* rhombohedral K2O [R-3m, rhombohedral]: SevenNet-0 (machine-learned potential) second-order elastic constant C11 27.00 GPa, second-order elastic constant C12 5.42 GPa, second-order elastic constant C13 0.00 GPa, second-order elastic constant C33 -0.01 GPa, second-order elastic constant C44 0.00 GPa
* rhombohedral Ni2CoAl4 [R-3m, rhombohedral]: EAM (force field) second-order elastic constant C11 101.0 GPa, second-order elastic constant C12 101.8 GPa, second-order elastic constant C13 85.25 GPa, second-order elastic constant C33 119.4 GPa, second-order elastic constant C44 26.66 GPa
* antifluorite Na2S [Fm-3m]: SCAN second-order elastic constant C11 60.8 GPa, second-order elastic constant C12 18.8 GPa, second-order elastic constant C13 18.8 GPa; vs experimental value: C11 81.4 GPa (antifluorite), C12 33.4 GPa (antifluorite)
* Co4PdSi5 [P4/m]: SevenNet-l3i5 (machine-learned potential) second-order elastic constant C11 255.4 GPa, second-order elastic constant C12 225.3 GPa, second-order elastic constant C13 140.8 GPa, second-order elastic constant C33 360.9 GPa, second-order elastic constant C44 -18.66 GPa
* beta-NaBH4 [P42/nmc, tetragonal]: LAK (remark: in the model cell's axes, which needn't be the real crystal's) second-order elastic constant C11 49.4 GPa, second-order elastic constant C12 9.8 GPa, second-order elastic constant C13 13.6 GPa, second-order elastic constant C33 51.8 GPa, second-order elastic constant C44 10.0 GPa, second-order elastic constant C66 9.0 GPa
* corundum-type V2O3 [R-3c]: r2SCAN+U (remark: in the listed cell's axes, as a mean over any domains of the calculated C2/c structure) second-order elastic constant C11 341 GPa, second-order elastic constant C12 146 GPa, second-order elastic constant C13 162 GPa, second-order elastic constant C33 338 GPa, second-order elastic constant C44 108 GPa, second-order elastic constant C66 97.2 GPa; vs experimental value: C11 265 GPa (high-temperature metallic phase, 298 K), C12 71 GPa (trigonal, single crystal, 293 K, ultrasonic), C13 148 GPa (trigonal, single crystal, 293 K, ultrasonic), C33 336 GPa (high-temperature metallic phase, 273 K), C44 80 GPa (trigonal, single crystal, 293 K, ultrasonic)
* Hf4O5 [I4/m]: PET-OMat-S (machine-learned potential) second-order elastic constant C11 376.0 GPa, second-order elastic constant C12 116.2 GPa, second-order elastic constant C13 86.25 GPa, second-order elastic constant C33 490.9 GPa, second-order elastic constant C44 37.12 GPa
* hexagonal ordered AuZn2Ge0.5Si0.5 [P-6m2, hexagonal]: MACE-MPA-0 (machine-learned potential) second-order elastic constant C11 88.89 GPa, second-order elastic constant C12 116.3 GPa, second-order elastic constant C13 60.28 GPa, second-order elastic constant C33 144.9 GPa, second-order elastic constant C44 8.44 GPa
* hexagonal CsMnBr3 [P63/mmc, hexagonal]: BLYP (remark: from a calculation that gave no moduli) second-order elastic constant C11 14.8 GPa, second-order elastic constant C12 5.8 GPa, second-order elastic constant C13 3.3 GPa, second-order elastic constant C33 28.8 GPa, second-order elastic constant C44 0.2 GPa, second-order elastic constant C66 4.5 GPa; vs experimental value: C33 39.3 GPa (single crystal, 298 K, ultrasonic phase comparison), C44 2.9 GPa (single crystal, 298 K, ultrasonic phase comparison)
* rhombohedral In3Al2N3Sb2 [R3m, rhombohedral]: PET-OMat-S (machine-learned potential) second-order elastic constant C11 104.5 GPa, second-order elastic constant C12 58.37 GPa, second-order elastic constant C13 25.64 GPa, second-order elastic constant C33 65.94 GPa, second-order elastic constant C44 -0.33 GPa
* Pb4ZnS5 [R-3m]: GGA-PBEsol second-order elastic constant C11 70.06 GPa, second-order elastic constant C12 70.46 GPa, second-order elastic constant C13 52.05 GPa, second-order elastic constant C33 96.90 GPa, second-order elastic constant C44 31.98 GPa
* rhombohedral BiTlSe3 [R3m, rhombohedral]: rVV10 second-order elastic constant C11 62.72 GPa, second-order elastic constant C12 39.20 GPa, second-order elastic constant C13 28.39 GPa, second-order elastic constant C33 42.94 GPa, second-order elastic constant C44 0.21 GPa
* tetragonal Cs2AgGeBr5Cl [I4mm, tetragonal], keeping the Cs2AgPbBr5Cl lattice: PET-OMAD-S (machine-learned potential) second-order elastic constant C11 24.59 GPa, second-order elastic constant C12 8.21 GPa, second-order elastic constant C13 12.86 GPa, second-order elastic constant C33 -6.31 GPa, second-order elastic constant C44 9.16 GPa
* NaKH2 [R3m]: GGA-PBEsol (remark: doubtful: the cell is unstable against strain in DFT) second-order elastic constant C11 31.86 GPa, second-order elastic constant C12 12.63 GPa, second-order elastic constant C13 1.53 GPa, second-order elastic constant C33 60.72 GPa, second-order elastic constant C44 -8.21 GPa
* orthorhombic FeOCl [Pmmn, orthorhombic]: revPBE (remark: it relaxed far from the starting structure; from a calculation that gave no moduli) second-order elastic constant C11 89.4 GPa, second-order elastic constant C12 37.9 GPa, second-order elastic constant C13 0.2 GPa, second-order elastic constant C33 0.7 GPa, second-order elastic constant C44 -0.2 GPa, second-order elastic constant C66 35.7 GPa
* cubic Eu [Im-3m, cubic]: PBE0 (remark: in the listed cell's axes, as a mean over any domains of the calculated Cmme structure) second-order elastic constant C11 20.0 GPa, second-order elastic constant C12 9.4 GPa, second-order elastic constant C13 9.4 GPa, second-order elastic constant C33 20.0 GPa, second-order elastic constant C44 16.5 GPa, second-order elastic constant C66 16.5 GPa
* C15 HfV2: BLYP (remark: from a calculation that gave no moduli) second-order elastic constant C11 136 GPa, second-order elastic constant C12 137 GPa, second-order elastic constant C13 137 GPa, second-order elastic constant C33 136 GPa, second-order elastic constant C44 -0.6 GPa, second-order elastic constant C66 -0.6 GPa; vs experimental value: C11 128 GPa (Laves C15, 200 K), C12 102 GPa (Laves C15, 200 K), C44 17 GPa (Laves C15, 200 K)
* hexagonal BaNiS3 [P63/mmc, hexagonal]: PET-OMat-S (machine-learned potential) second-order elastic constant C11 78.54 GPa, second-order elastic constant C12 34.31 GPa, second-order elastic constant C13 23.78 GPa, second-order elastic constant C33 80.54 GPa, second-order elastic constant C44 -7.01 GPa
* HgPb4Se5 [R-3m]: MACE-MPA-0 (machine-learned potential) second-order elastic constant C11 -27.74 GPa, second-order elastic constant C12 130.0 GPa, second-order elastic constant C13 36.38 GPa, second-order elastic constant C33 65.40 GPa, second-order elastic constant C44 -119.9 GPa